DFT results

Task: estimate the r²SCAN+U result for monoclinic LiPaMoO₄ (C2/m).
Answer: electron density of states mass 8.0 m_e, effective density of conduction states at 300 K 5.7e+20 per cm³, distance to the next conduction band of its spin 0.08 eV, hole mass 7.4 m_e, hole density of states mass 11 m_e and effective density of valence states at 300 K 8.9e+20 per cm³